Computed values

Compound & Space group & Functional & Electron occupation of the 3d subshell per manganese atom & Occupied Mn 3d band centre relative to E_F [eV] & Electron occupation of the 3d subshell per cobalt atom & Occupied Co 3d band centre relative to E_F [eV] & Electron occupation of the 3d subshell per zinc atom & Occupied Zn 3d band centre relative to E_F [eV] \\
\hline
tetragonal MnCoZnGa & I-42m, no. 121 & r2SCAN & 5.8 & -3.18 & 8.0 & -2.05 & 9.9 & -7.79 \\